Computed values

formula  space group  method  result
La2Ni4ZnGe3  No. 115  MACE-MPA-0 (machine-learned potential)  unit-cell volume (Z = 1) 173.6 Å³
Li4Sc3Mn3O12  No. 22  PBE+U  unit-cell volume 938.1 Å³; number of formula units Z 4; volume per atom 10.66 Å³